Calculated properties

| Compound | Symmetry | Theory | Result |
|---|---|---|---|
| orthorhombic ZrTaP | Pnma | DFT-r2SCAN | quadrupole coupling size (Ta) 941 MHz; highest NQR line (Ta) 201 MHz; field gradient Vzz (P) 1.83 ×10²¹ V/m²; field gradient's asymmetry (P) 0.71 |
| tetragonal Ba9Zn4N | I4/m | DFT-r2SCAN | quadrupole coupling size (N) 0.439 MHz; highest NQR line (N) 0.329 MHz |